Task: estimate the r2SCAN+U result for CrMoO₄ (No. 15).
Answer: me* 1.90 mₑ

Q: What does r2SCAN+rVV10 give for C₄H₈N₁₂O₆ (No. 14)?
A: The me* is 4.60 mₑ.